r2SCAN predicts that monoclinic Sr2RhTeO6 [C2/m, No. 12] has a unit cell volume (Z = 2) of 276.0 Å³ and a volume per atom of 13.80 Å³. r2SCAN predicts that monoclinic Li5Ba6Cu5MgGe4Si2S24 [P2, No. 3] has a unit-cell volume of 1069 Å³ and a number of formula units Z of 1. r2SCAN predicts that trigonal Ca3Al22N24 [P-3m1, No. 164] has a unit cell volume of 544.4 Å³ and a number of atoms in the cell of 49. r2SCAN predicts that trigonal Nb4Ga2BC [P-31m, No. 162] has a volume of the unit cell of 354.2 Å³, a number of formula units Z of 3 and a volume per atom of 14.76 Å³. SCAN gives tetragonal Hf3Nb2S10 [I4/mmm, No. 139] a unit-cell volume (30 atoms) of 575.9 Å³ and a volume per atom of 19.20 Å³. PET-OMAD-S (machine-learned potential) gives tetragonal TaIn3 [P4/mmm, No. 123] a unit cell volume of 85.06 Å³ and a number of atoms in the cell of 4. PBEsol gives monoclinic ordered LiGeAs0.5P0.5 [Pm, No. 6] a cell volume of 113.1 Å³, a number of atoms in the cell of 6 and a volume per atom of 18.85 Å³. r²SCAN+rVV10 predicts that monoclinic Nb3VAu2 [C2/m, No. 12] has a volume of the conventional unit cell of 400.8 Å³ and a number of formula units Z of 4. r²SCAN+rVV10 predicts that triclinic Cs2Rh3Nb3Te12 [P1, No. 1] has a cell volume V (20 atoms) of 693.6 Å³. vdW-DF3-opt1 predicts that tetragonal TiNb2In [P4_2/mmc, No. 131] has a unit cell volume of 144.7 Å³ and a number of atoms in the cell of 8. PBEsol gives Ca2Mn3AgGe4 [C222] (remark: doubtful) a volume of the unit cell of 355.2 Å³, a number of formula units Z of 2 and a volume per atom of 17.76 Å³. PET-MAD-S 1.6 (machine-learned potential) predicts that orthorhombic Hf2Ti2CN3 [Pmm2, No. 25] has a cell volume V of 86.75 Å³ and a number of formula units Z of 1.